When monoclinic ordered Cs0.5Rb1.5CuSn (space group #6) is calculated with PET-OMAD-S (machine-learned potential), the bulk modulus is 13 GPa.